Calculated properties

[r2SCAN] GaZnMg2 [P4/mmm, tetragonal]: distance to the convex hull = 73 meV/atom, atomisation energy per atom = 2.02 eV atom⁻¹, electronic density of states at the Fermi level N(EF) = 0.33 per eV per atom, bare linear specific-heat coefficient γb = 3.12 mJ/(mol K²), mass density = 4.24 g/cm³
[r2SCAN] Pd3MnCa2Sb4 [P-4m2, tetragonal]: distance to the convex hull = 48 meV/atom, atomisation energy per atom = 3.70 eV atom⁻¹, electronic density of states at the Fermi level N(EF) = 0.38 per eV per atom, bare linear specific-heat coefficient γb = 8.8 mJ/(mol K²), mass density = 6.87 g/cm³, formation enthalpy with spin-orbit coupling = -0.709 eV atom⁻¹
[r2SCAN] GaHf4C2Te [P-6m2, hexagonal]: distance to the convex hull = 67 meV/atom, atomisation energy per atom = 6.58 eV atom⁻¹, electronic density of states at the Fermi level N(EF) = 0.19 per eV per atom, bare linear specific-heat coefficient γb = 3.52 mJ/(mol K²), mass density = 11.51 g/cm³, formation enthalpy with spin-orbit coupling = -0.855 eV atom⁻¹
[r2SCAN] La3Pd6Sn5 [Pmmn]: distance to the convex hull = 19 meV/atom, atomisation energy per atom = 4.62 eV atom⁻¹, electronic density of states at the Fermi level N(EF) = 0.48 per eV per atom, bare linear specific-heat coefficient γb = 16.0 mJ/(mol K²), mass density = 8.80 g/cm³, formation enthalpy with spin-orbit coupling = -0.850 eV atom⁻¹